Calculated properties

[DFT-r2SCAN] monoclinic FeSeS in P2_1/c, Sb_S center, 1 of 8 replaced: net magnetic moment of the simulation cell (spin only) = 1 μ_B, largest on-site spin moment = 0.548 μ_B
[r2SCAN+rVV10] amorphous Y39Ta36Ti25 oxide (remark: a learned potential made the glass; this method failed its lab check; its conductivities tend to be low): harmonic Allen-Feldman heat conductivity at 300 K = 0.832 W m⁻¹ K⁻¹, thermal diffusivity at 300 K = 0.344 mm²/s
[r2SCAN with hybrid band edges] GaN covered by a-Tm0.8Al0.2O1.09N0.27 (remark: a learned potential made the glass; 4f levels left out): valence band discontinuity (barrier for holes from GaN into Tm0.8Al0.2O1.09N0.27) = -0.268 eV
[DFT-r2SCAN] orthorhombic MoMn2B4(100) in Immm, t_film = 7.5 Å: workfunction = 4.87 eV